Calculations on TiTaSi2 (space group P4/mmm) with PBE (remark: doubtful) yield a mean Fermi speed of 4.567 10⁵ m/s.
Calculations on CsTlF<sub>4</sub> (space group P4/mmm) with r2SCAN, of the electrons alone, at long wavelengths yield a refr. index of 1.539 and a linear birefringence of 0.006.